Calculated properties

According to DFT (r2SCAN), ScCl2F (space group Immm) has a magnetic moment of 0.00 μB per formula unit.